{"formula": "YAu3Ga3", "sg": "P21/m", "xc": "DFT-r2SCAN", "remark": "metallic, and in good metals electrons carry most of the heat", "Pugh's ductility index (B/G)": 3.67, "longitudinal elastic wave velocity (vl) [km/s]": 3.56, "transverse speed of sound [km/s]": 1.59, "average speed of sound [km/s]": 1.80, "Debye temperature (ΘD) [K]": 201, "minimum lattice thermal conductivity [W m⁻¹ K⁻¹]": 0.53}
{"formula": "LuAG (LuAG)", "xc": "DFT-r2SCAN", "Pugh's ductility index (B/G)": 1.67, "longitudinal elastic wave velocity (vl) [km/s]": 7.21, "transverse speed of sound [km/s]": 4.16, "average speed of sound [km/s]": 4.62, "Debye temperature (ΘD) [K]": 627, "minimum lattice thermal conductivity [W m⁻¹ K⁻¹]": 1.8}
{"formula": "V2MoNi", "sg": "No. 123", "xc": "DFT-r2SCAN", "remark": "metallic, and in good metals electrons carry most of the heat", "Pugh's ductility index (B/G)": 2.35, "longitudinal elastic wave velocity (vl) [km/s]": 6.36, "transverse speed of sound [km/s]": 3.31, "average speed of sound [km/s]": 3.71, "Debye temperature (ΘD) [K]": 466, "minimum lattice thermal conductivity [W m⁻¹ K⁻¹]": 1.3}
{"formula": "YCI", "sg": "No. 12", "xc": "r2SCAN+rVV10", "remark": "metallic, and in good metals electrons carry most of the heat", "Pugh's ductility index (B/G)": 1.89, "longitudinal elastic wave velocity (vl) [km/s]": 3.23, "transverse speed of sound [km/s]": 1.80, "average speed of sound [km/s]": 2.00, "Debye temperature (ΘD) [K]": 205, "minimum lattice thermal conductivity [W m⁻¹ K⁻¹]": 0.45}
{"formula": "MnSnRuO6", "sg": "No. 102", "xc": "r2SCAN+U", "Pugh's ductility index (B/G)": 2.00, "longitudinal elastic wave velocity (vl) [km/s]": 7.46, "transverse speed of sound [km/s]": 4.08, "average speed of sound [km/s]": 4.55, "Debye temperature (ΘD) [K]": 615, "minimum lattice thermal conductivity [W m⁻¹ K⁻¹]": 1.8}
{"formula": "Cu2MgSiSeS3", "sg": "Cm", "xc": "DFT-r2SCAN", "Pugh's ductility index (B/G)": 2.52, "longitudinal elastic wave velocity (vl) [km/s]": 5.57, "transverse speed of sound [km/s]": 2.84, "average speed of sound [km/s]": 3.18, "Debye temperature (ΘD) [K]": 353, "minimum lattice thermal conductivity [W m⁻¹ K⁻¹]": 0.87}
{"formula": "YPdGa2Al", "sg": "No. 119", "xc": "DFT-r2SCAN", "remark": "metallic, and in good metals electrons carry most of the heat", "Pugh's ductility index (B/G)": 2.17, "longitudinal elastic wave velocity (vl) [km/s]": 5.07, "transverse speed of sound [km/s]": 2.71, "average speed of sound [km/s]": 3.03, "Debye temperature (ΘD) [K]": 343, "minimum lattice thermal conductivity [W m⁻¹ K⁻¹]": 0.85}
{"formula": "V2NiB2", "sg": "P4/mbm", "xc": "DFT-r2SCAN", "remark": "metallic, and in good metals electrons carry most of the heat", "Pugh's ductility index (B/G)": 1.62, "longitudinal elastic wave velocity (vl) [km/s]": 8.81, "transverse speed of sound [km/s]": 5.13, "average speed of sound [km/s]": 5.69, "Debye temperature (ΘD) [K]": 806, "minimum lattice thermal conductivity [W m⁻¹ K⁻¹]": 2.4}